Calculated properties

formula & space group & theory & BSE-calculated cross-section σ at the first peak of the nitrogen K-edge NEXAFS spectrum [Mb] \\
\hline
triclinic CNOF$_5$ & P1 & the Bethe-Salpeter equation for an X-ray absorption spectrum (on r2SCAN's bands) & 8.203 \\